Crystal; Symmetry; Case; Theory; Result
rhombohedral TlCrF6; R-3; -; PBEsol; "a-axis length 5.115 Å; cell parameter along the c axis 14.22 Å; crystal density 5.727 g/cm³; mean distance to the closest neighbouring atom 1.932 Å; shortest F–X distance (X in the first shell) 1.894 Å; distance from F to its farthest first-shell neighbor 1.894 Å"
monoclinic Sr2ZrTiO6; C2/m; point defect Ag_Sr, substituted fraction x = 1/6; r²SCAN; "a-axis length 9.755 Å; lattice constant b 5.668 Å; cell parameter along the c axis 5.715 Å; ⟨d⟩ from the doped site to its 5 NNs 2.351 Å; volume change per atom -0.519 %"